DFT results

| Crystal | Symmetry | Case | Theory | Remark | Result |
|---|---|---|---|---|---|
| monolayer WSe2 on a Pt(111) electrode | - | - | r2SCAN+rVV10 with HSE06 band edges | this method failed a lab check: a barrier's change between two contacts, against spectra | electron barrier 1.19 eV; hole barrier 0.56 eV |
| Sr2Hf2ZrO8 | C2/m, No. 12 | - | MACE-MPA-0 (machine-learned potential) | - | volume 15.6 Å³/atom |
| Cs2TiBr5I (100) | I4mm, No. 107 | 7.7 Å thick layer | HSE06 | - | surface energy 0.07 J/m2 |
| C14 TiCr2 | P63/mmc, No. 194 | - | r2SCAN+D3 | - | isotropic shear modulus 76.2 GPa; isotropic Young's modulus 205 GPa; isotropic Poisson's ratio 0.343; elastic constant C11 344 GPa; elastic constant C12 154 GPa; elastic constant C13 162 GPa |
| ZrIrZn5 | P4/mmm, No. 123 | - | HSE06 | - | density of states within about 0.2 eV of the Fermi level 0.202 states/eV per atom |
| FeCr3O6 | R3, No. 146 | - | r2SCAN+U | - | volume 9.8 Å³/atom |
| C9H9BrN2O4 | P-1, No. 2 | - | r2SCAN+rVV10 | - | elastic constant (C24) -3.2 GPa; elastic constant (C25) 3.1 GPa; elastic constant (C26) -2.3 GPa; elastic constant (C34) -6.9 GPa; elastic constant (C35) -1.9 GPa; elastic constant (C36) -1.2 GPa |
| C16H9N3O2 | Cc, No. 9 | - | r2SCAN+rVV10 | - | electron density of states mass 4.1 m_e; effective density of conduction states at 300 K 2.1e+20 per cm³; distance to the next conduction band 0.23 eV; hole mass 18 m_e; hole density of states mass 12 m_e; effective density of valence states at 300 K 9.9e+20 per cm³ |
| Hf2CoGa | P21/m | - | r2SCAN | - | states at the Fermi level per eV per atom of its element (Hf 5d) 0.60; states at the Fermi level per eV per atom of its element (Co 3d) 0.40; states at the Fermi level per eV per atom of its element (Ga 4s) 0.020; states at the Fermi level per eV per atom of its element (Ga 4p) 0.21 |
| Na2PuGeSe4 | P2/m | - | HSE06 | - | calculated band gap 0.63 eV |
| wurtzite AlN | - | V_Al migration, charge state -3 | RPA+ on HSE06's orbitals | not checked against measurements | migration barrier (one hop, over the shortest distance, 3.07 Å) 2.48 eV |
| alpha′-Ag3In | Pm-3m, No. 221 | - | r2SCAN | - | unscreened plasma energy of free electrons 8.58 eV; plasmonic quality −ε1/ε2 at 633 nm 2.5; sunlight absorbed by an opaque piece 16 %; daylight through a 10 nm film 37 %; mean interband ε2 from 800 to 2500 nm 19 |
| Sr2MgN6C6O6 | R-3, No. 148 | - | PBEsol | - | formation energy -1.29 eV/atom |
| La4Rh2Zn5 | P2/m | - | r2SCAN | - | reflectance (450 nm) 50 %; reflectance (550 nm) 56 %; reflectance (633 nm) 60 %; reflectance (650 nm) 61 % |
| Pd2AgAu | R3m, No. 160 | - | r2SCAN | - | states at Fermi level with spin-orbit coupling 0.68 per eV per atom |
| PbSi4GeC4 | Cm, No. 8 | - | r2SCAN | without LO-TO splitting | highest zone-center phonon 869 cm-1 |